* B2PN (No. 115): PBE+D3 cell volume V 34.65 Å³, number of atoms in the cell 4
* CsCl-type RuTi: DFT-r2SCAN cell volume 28.84 Å³, number of atoms in the cell 2
* SbSiTe4 (No. 147): r2SCAN+rVV10 cell volume (Z = 13) 2530 Å³
* AlNi4 (No. 74): MACE-MPA-0 (machine-learned potential) unit cell volume 226.8 Å³, number of atoms in the cell 20
* HfP2Se7 (No. 69): r2SCAN+rVV10 conventional cell volume 1058 Å³, number of formula units Z 4
* PtTi4 (No. 166): DFT-PBEsol conventional cell volume (hexagonal axes) 233.9 Å³, number of formula units Z 3
* Al6Cu2AgPt (No. 156): TM unit cell volume 155.2 Å³, number of formula units Z 1
* rock-salt barium oxide: RPBE volume of the unit cell (8 atoms) 179.4 Å³
* Ga6HfZr (No. 123): SOGGA unit cell volume 131.8 Å³, number of formula units Z 1
* RuFe5Ti3Ge3 (No. 44): BEEF-vdW unit cell volume 300.2 Å³, number of atoms in the cell 24, volume per atom 12.51 Å³
* KIn3F4 (Pm): PBEsol+D3 conventional cell volume (Z = 1) 147.8 Å³, volume per atom 18.48 Å³
* InBi (No. 123): PET-OMAD-S (machine-learned potential) unit-cell volume (2 atoms) 56.82 Å³